Simulation summary

When In$_2$TlRb$_3$O$_6$ (No. 12) (T = 600 K) is calculated with r2SCAN, the phononic part of the thermal conductivity is 2.3 W/m-K, the k$_L$ (no isotope scattering) is 2.3 W/m-K, the phonon thermal conductivity for a grain size of 100 nm is 1.9 W/m-K, the thermal diffusivity of the lattice is 0.90 mm²/s, the volumetric heat capacity at constant volume is 2.51 MJ/(m³ K) and the heat-capacity-weighted anharmonic phonon linewidth as a percentage of frequency is 6.4.
When AgRu$_3$Sc$_4$ (No. 166) is calculated with r2SCAN (remark: metallic, and in good metals electrons carry most of the heat), the bulk-to-shear modulus ratio is 2.35, the longitudinal acoustic velocity is 5.42 km/s, the transverse wave speed c$_T$ is 2.82 km/s, the Debye sound velocity v$_D$ is 3.16 km/s, the Debye temperature θ$_D$ is 366 K and the glass limit of κ$_{lat}$ is 0.93 W/m-K.
When Mn$_4$V$_3$Ge (No. 47) is calculated with r2SCAN, the Re ε$_r$ at 633 nm wavelength is 6.7 and the ε$_2$ at 633 nm is 24.
When Hf5SnN8 (F-43m) is calculated with rev-vdW-DF2, the V/N is 13.2 Å³ per atom.
We ran r²SCAN + SOC on valence-band holes in caesium hexafluorogermanate (No. 225) (remark: The holes are so heavy that they may hop rather than move in bands, which the calculation assumes) and found that its S (900 K, doping 1e+18 cm⁻³) is 943 uV/K, its S (900 K, doping 1e+19 cm⁻³) is 746 uV/K, its S (900 K, doping 1e+20 cm⁻³) is 548 uV/K and its S (900 K, doping 1e+21 cm⁻³) is 349 uV/K.
When C$_{14}$H$_{10}$MnN$_6$Ni (No. 12) is calculated with r²SCAN+rVV10, the energy separation to the next valence band of the same spin is 0.29 eV.
When NH4KI2 (I41/amd) is calculated with r²SCAN shifted to the HSE06 gap, the n$_{⊥c}$ (λ = 589 nm) is 1.75 and the real part of the refractive index for E ∥ c at 589 nm is 1.74.
When Ba4Pt3Ge (Pmm2) is calculated with r2SCAN, the electron occupation of the 4p subshell per germanium atom is 3.7 and the centre of gravity of the occupied Ge 4p states with respect to the Fermi energy is -1.92 eV.
We ran r²SCAN+rVV10 with HSE06 band edges on beryllium telluride (110) [F$\bar{4}$3m] deposited on KNdS$_2$(10$\bar{1}$4) [R$\bar{3}$m] (remark: 4f levels left out) and found that its VBM of BeTe relative to KNdS$_2$ is 0.865 eV and its CBM of BeTe relative to KNdS$_2$ is 0.176 eV.
We ran AMSET without the carriers' screening of phonons (r²SCAN's bands fitted to HSE06's, with spin-orbit coupling) on In$_2$Cu$_2$SiS$_6$ (No. 5) (temperature: 600, bands: hse06, carriers: holes, doping: 19) and found that its AMSET thermopower at 600 K for 10¹⁹ cm⁻³ hole doping is 511 uV/K, its AMSET-calculated p-type power factor maximized over carrier concentration at 600 K is 9.1 μW/(cm K²), its peak thermoelectric power factor (PF) for holes along the most favorable axis calculated with AMSET at 600 K is 12.6 μW/(cm K²), its best-to-worst-axis S²σ ratio at 600 K from AMSET, at the hole concentration that maximises the best-axis S²σ is 2.5 and its ZT_max (p-type, T = 600 K, κ$_{ph}$ assumed) is 0.42.
We ran HSE06 on MoAuGeP3 (R3m) and found that its calculated smallest direct band-gap energy E$_g$,dir is 1.08 eV.
We ran r²SCAN+rVV10 with HSE06 band edges on a Pt$_6$Si$_5$(001) [P2$_1$/m]/lanthanum vanadate (010) [P2$_1$/c] Schottky contact (remark: this method failed a lab check: a barrier's change between two metals on one substrate) and found that its electron barrier height is 0.60 eV and its hole barrier height is 4.52 eV.
When Hf2S2SeTe (Cm) is calculated with OFR2 (remark: doubtful: the gap is so narrow that the bands may be crossed or inverted), the calculated E$_g$ is 0.14 eV.
We ran r²SCAN+rVV10 on BiLa$_3$S$_6$ (No. 36) and found that its Bi–S nearest-neighbor distance is 2.60 angstrom and its La–S nearest-neighbor distance is 2.83 angstrom.
We ran r2SCAN on CCOC (No. 139) and found that its distance to the convex hull is 0.0 meV per atom, its energy of cohesion is 4.67 eV/atom and its mass density is 3.63 g/cm^3.
When IrPCl$_2$ (No. 156) is calculated with r²SCAN+rVV10, the principal EFG component V$_{zz}$ at the P site is 8.23 ×10²¹ V/m² and the asymmetry parameter of the electric field gradient at P is 0.00.